[PBEsol] Al3BN4 in P-43m, cubic, 3 GPa: static k value = 10